First-principles data

When CuMnSrTe$_{3}$ (space group P2$_{1}$/m) is calculated with r²SCAN+rVV10, the 4d-projected local density of states at the Fermi level per eV per strontium atom is 0.22, the 3d-projected local density of states at the Fermi level per eV per copper atom is 0.25, the 3d-projected local density of states at the Fermi level per eV per manganese atom is 0.43, the 5s-projected local density of states at the Fermi level per eV per tellurium atom is 0.016 and the 5p-projected local density of states at the Fermi level per eV per tellurium atom is 0.79.

We ran HSE on AsCaCo$_{2}$P (space group I4mm) and found that its theoretical band gap E$_{g}$ is 0.0 eV.

When AlB2-type B$_{2}$Ti (spin-orbit: if heavy) is calculated with r²SCAN, the ρ$_{ph}$(300 K) along the best-conducting direction (r2SCAN, SOC-corrected where applicable) is 6.21 μΩ cm, the resistivity anisotropy ρ$_{max}$/ρ$_{min}$ (r2SCAN, with any spin-orbit correction) is 1.28, the phonon-limited resistivity at 77 K from the Ziman formula (r2SCAN, including any spin-orbit correction) is 0.18 μΩ cm, the temperature coefficient of the phonon-limited resistivity at 300 K (r2SCAN, with any spin-orbit correction) is 0.551 % per K, the r2SCAN Drude scattering time τ of electrons at 300 K, including any SOC correction is 51.6 fs and the r²SCAN intraband plasma frequency with spin-orbit coupling correction, if any is 3.76 eV.

We ran r²SCAN+rVV10 on As$_{2}$La$_{6}$Se$_{3}$Te (space group C2/m) and found that its (ρλ)_max (worst transport axis) is 27.5 ×10⁻¹⁶ Ω m².

We ran r²SCAN on CaY3Si8 (space group P-4m2) and found that its mean atoms-in-molecules (AIM) basin volume for Ca is 13.5 Å^3, its mean atoms-in-molecules (AIM) basin volume for Y is 16.2 Å^3 and its mean atoms-in-molecules (AIM) basin volume for Si is 21.7 Å^3.

When Al$_{4}$As$_{4}$InSb (space group Cm) is calculated with optPBE-vdW, the directional harmonic mean hole mass ⟨1/m$_{h}$*⟩⁻¹ is 0.190 m0.

When Bi$_{2}$O$_{6}$TiZn (space group Amm2) is calculated with r²SCAN, the EFG V$_{zz}$ (Bi) is -57.4 ×10²¹ V/m², the EFG asymmetry (Bi) is 0.42, the absolute value of the nuclear quadrupole coupling constant of bismuth is 586 MHz, the highest pure quadrupole resonance frequency of bismuth is 96.3 MHz, the EFG V$_{zz}$ (Zn) is 6.22 ×10²¹ V/m² and the EFG asymmetry (Zn) is 0.85.

We ran TM on AlMnTe (space group F$\bar{4}$3m) (remark: not the ground state) and found that its average volume per atom is 22 Å³/atom.

When RbScHBP2O9 (space group P-1) is calculated with HSE, the theoretical min. direct gap is 7.08 eV.

When BaS$_{3}$Se (space group Pnma) is calculated with r²SCAN+rVV10, the max. phonon frequency is 389 cm⁻¹, the average phonon frequency is 174 cm⁻¹, the Θ$_{D}$ from the first moment of the phonon DOS is 333 K, the largest phonon band gap is 80 cm⁻¹, the vibrational zero-point energy is 32.3 meV per atom and the gravimetric heat capacity at constant volume (298 K) is 0.370 J/g·K.

We ran r²SCAN on ScRh2Sn2 (space group Pmmn) and found that its (ρλ)_max (worst transport axis) is 45.8 ×10⁻¹⁶ Ω m².

We ran r²SCAN on Ag$_{2}$La (space group Imma) and found that its C$_{44}$ is 14.3 GPa, its C$_{55}$ is 16.6 GPa and its C$_{66}$ is 14.0 GPa.

We ran r²SCAN+rVV10 on LuCmSe3 (space group Cmcm) and found that its total magnetic moment is 0.00 μB per formula unit.

We ran r²SCAN on La$_{4}$S$_{7}$ (space group I$\bar{4}$2m) and found that its L* value is 47, its a* is -2, its CIE 1976 b* coordinate is -10 and its CIE 1976 a,b chroma is 10.

When CoPd$_{4}$Pt$_{3}$ (space group C2/m) (keeping the CoPt$_{3}$Ni$_{4}$ lattice) is calculated with r²SCAN, the net magnetization is 0.5 Bohr magnetons per atom.

When Br$_{2}$ClGd (space group C2/m) is calculated with r²SCAN+rVV10 shifted to the HSE06 gap, the refractive index n for 589 nm light polarised at 39° to the c axis is 1.78, the refractive index n along [010] at λ = 589 nm is 1.81 and the refractive index at 589 nm in a direction 18° from the a axis is 1.84.